Computed values

PBEsol run on BaHfSb2O8 (space group C2/m) finished: cell volume = 403.8 Å³, number of atoms in the cell = 24
r2SCAN run on Tc2Zr3Mg (space group Fd-3m) finished: unit cell volume = 1820 Å³, number of atoms in the cell = 96, volume per atom = 18.96 Å³
Tersoff (force field) run on SiGe (space group Pmma) finished: unit-cell volume = 85.10 Å³, number of atoms in the cell = 4, volume per atom = 21.27 Å³
PBEsol run on Ge2N2O (space group Cmc21) finished: unit cell volume = 277.1 Å³, number of atoms in the cell = 20